BaCa2LaTe4 in P2/m by r2SCAN+rVV10 → fraction of daylight transmitted by a 10-nm-thick film 88 %, spectral width of the hyperbolic regime 0.00 eV, mean interband ε″ (800–2500 nm) 1.2
EuF4Fr2 in I4/mmm by r2SCAN → fraction of daylight transmitted by a 10-nm-thick film 95 %, spectral width of the hyperbolic regime 0.00 eV, mean interband ε″ (800–2500 nm) 0.11